DFT results

formula; symmetry; case; functional; remark; result
As2SeS2; P2_1/c; Se vacancy (V_Se); r2SCAN+rVV10 with HSE06 band edges; further charges may be stable; "zero-phonon line for electron capture in charge state +2 1.06 eV; classical ΔE_b for nonradiative electron capture at charge +2 0.02 eV"
SrCaMgSbAs; Cmc21; C on Sb's site; r2SCAN+rVV10 with HSE06 band edges; further charges may be stable; "zero-phonon line for electron capture in charge state 0 0.80 eV; lattice relaxation energy for electron capture by the 0 charge state 0.37 eV; mean phonon energy ħω for electron capture at q = 0 23 meV; lower limit of the Huang-Rhys parameter for electron capture at q = 0 15.9; classical ΔE_b for nonradiative electron capture at charge 0 0.13 eV; luminescence band maximum for radiative capture of an electron by the defect with charge 0 0.43 eV"
CuBSe2; Pna2_1; Si substituting for B (Si_B); r2SCAN with HSE06 band edges; -; "zero-phonon line for electron capture in charge state 0 1.50 eV; lattice relaxation energy for electron capture by the 0 charge state 1.20 eV; mean phonon energy ħω for electron capture at q = 0 13 meV; lower limit of the Huang-Rhys parameter for electron capture at q = 0 93.4; classical ΔE_b for nonradiative electron capture at charge 0 0.02 eV"
TaRuSb; F-43m; N substituting for Sb (N_Sb); r2SCAN with HSE06 band edges; further charges may be stable; "zero-phonon line (ZPL) for hole capture at q = -2 0.85 eV; lattice relaxation energy for hole capture by the -2 charge state 0.08 eV; PL peak position for radiative hole capture by the -2 charge state 0.77 eV; FWHM at 300 K of the luminescence from hole capture by a centre of charge -2 0.15 eV"
AgZnVO4; I-4; Ag on Zn's site; r2SCAN with HSE06 band edges; further charges may be stable; "zero-phonon line for electron capture in charge state 0 2.22 eV; lattice relaxation energy for electron capture by the 0 charge state 0.62 eV; mean phonon energy ħω for electron capture at q = 0 68 meV; classical ΔE_b for nonradiative electron capture at charge 0 1.04 eV; luminescence band maximum for radiative capture of an electron by the defect with charge 0 1.60 eV; luminescence band width at 300 K for capture of an electron by the defect with charge 0 0.52 eV"
PdGeS3; C2/m; F substituting for S (F_S), Wyckoff 4i, at 0.13 0 0.97 in direct coordinates; r2SCAN+rVV10 with HSE06 band edges; -; "zero-phonon line (ZPL) for hole capture at q = 0 1.41 eV; lattice relaxation energy for hole capture by the 0 charge state 0.70 eV; average phonon energy for hole capture in charge state 0 23 meV; lower bound on the HR factor for hole capture at charge 0 30.2; classical NMP hole-capture barrier (initial charge state 0) 0.18 eV; PL peak position for radiative hole capture by the 0 charge state 0.71 eV"
ZnGa3ON3; P1; N vacancy, site 1a at 0.15 0.33 0.44; r2SCAN with HSE06 band edges; further charges may be stable; "zero-phonon line for electron capture in charge state +3 2.19 eV; lattice relaxation energy for electron capture by the +3 charge state 0.96 eV; mean phonon energy ħω for electron capture at q = +3 36 meV; lower limit of the Huang-Rhys parameter for electron capture at q = +3 27.0; classical ΔE_b for nonradiative electron capture at charge +3 0.39 eV; luminescence band maximum for radiative capture of an electron by the defect with charge +3 1.23 eV"
stibnite antimony(III) sulfide; -; Te substituting for Sb (Te_Sb), multiplicity 4, Wyckoff letter c, fractional position 0.03, 0.25, 0.17; r2SCAN+rVV10 with HSE06 band edges; -; "zero-phonon line for electron capture in charge state 0 0.93 eV; lattice relaxation energy for electron capture by the 0 charge state 0.48 eV; mean phonon energy ħω for electron capture at q = 0 21 meV; lower limit of the Huang-Rhys parameter for electron capture at q = 0 22.7; classical ΔE_b for nonradiative electron capture at charge 0 0.11 eV; luminescence band maximum for radiative capture of an electron by the defect with charge 0 0.46 eV"
Ba3Al4O9; P-1; O vacancy, site 2i at 0.04 0.79 0.37; r2SCAN with HSE06 band edges; further charges may be stable; "zero-phonon line (ZPL) for hole capture at q = +1 3.30 eV; lattice relaxation energy for hole capture by the +1 charge state 2.37 eV; average phonon energy for hole capture in charge state +1 40 meV; lower bound on the HR factor for hole capture at charge +1 58.7; classical NMP hole-capture barrier (initial charge state +1) 0.09 eV; PL peak position for radiative hole capture by the +1 charge state 0.93 eV"
AgVO3·H2O; Pnma; O vacancy, site 4c at 0.45 0.25 0.84; r2SCAN+rVV10 with HSE06 band edges; -; "zero-phonon line (ZPL) for hole capture at q = 0 1.75 eV; lattice relaxation energy for hole capture by the 0 charge state 1.08 eV; PL peak position for radiative hole capture by the 0 charge state 0.67 eV; FWHM at 300 K of the luminescence from hole capture by a centre of charge 0 0.57 eV"
PNF2; Cmc2_1; F vacancy (V_F); r2SCAN+rVV10 with HSE06 band edges; further charges may be stable; "zero-phonon line (ZPL) for hole capture at q = -1 4.03 eV; lattice relaxation energy for hole capture by the -1 charge state 1.30 eV; average phonon energy for hole capture in charge state -1 88 meV; lower bound on the HR factor for hole capture at charge -1 14.8; classical NMP hole-capture barrier (initial charge state -1) 1.42 eV; PL peak position for radiative hole capture by the -1 charge state 2.72 eV"
HfO2 (hafnium dioxide); Pca2_1; Ar at an interstitial site (Ar_i); r2SCAN with HSE06 band edges; -; "zero-phonon line for electron capture in charge state +2 4.62 eV; lattice relaxation energy for electron capture by the +2 charge state 3.81 eV"
ZnIn2TeSe3; P1; Se vacancy (V_Se), site at 0.65 0.62 0.75, multiplicity 1, Wyckoff letter a; r2SCAN+rVV10 with HSE06 band edges; further charges may be stable; "zero-phonon line for electron capture in charge state +2 1.09 eV; mean phonon energy ħω for electron capture at q = +2 8 meV; lower limit of the Huang-Rhys parameter for electron capture at q = +2 120.1; classical ΔE_b for nonradiative electron capture at charge +2 0.00 eV"
Mg6ZrO8; Fm-3m; interstitial O; r2SCAN with HSE06 band edges; "further charges may be stable; The perfect crystal gains by a distortion that a defect or a carrier set off in another calculation, so it is probably unstable at 0 K, and these numbers are for the undistorted form"; "zero-phonon line (ZPL) for hole capture at q = -2 3.75 eV; lattice relaxation energy for hole capture by the -2 charge state 1.67 eV; average phonon energy for hole capture in charge state -2 55 meV; lower bound on the HR factor for hole capture at charge -2 30.0; classical NMP hole-capture barrier (initial charge state -2) 0.65 eV; PL peak position for radiative hole capture by the -2 charge state 2.08 eV"
BaSiN2; Cmce; C substituting for N (C_N), 8e Wyckoff site, (x, y, z) = (0.25, 0.4, 0.25); r2SCAN with HSE06 band edges; -; "zero-phonon line for electron capture in charge state 0 2.57 eV; lattice relaxation energy for electron capture by the 0 charge state 0.65 eV; mean phonon energy ħω for electron capture at q = 0 71 meV; lower limit of the Huang-Rhys parameter for electron capture at q = 0 9.1; luminescence band maximum for radiative capture of an electron by the defect with charge 0 1.92 eV"
In2Te2Se; Cc; Se-on-In antisite defect (Se_In), site at 0.05 0.26 0.51, multiplicity 4, Wyckoff letter a; r2SCAN+rVV10 with HSE06 band edges; -; "zero-phonon line for electron capture in charge state 0 0.98 eV; lattice relaxation energy for electron capture by the 0 charge state 0.39 eV; mean phonon energy ħω for electron capture at q = 0 16 meV; lower limit of the Huang-Rhys parameter for electron capture at q = 0 23.6; classical ΔE_b for nonradiative electron capture at charge 0 0.23 eV; luminescence band maximum for radiative capture of an electron by the defect with charge 0 0.59 eV"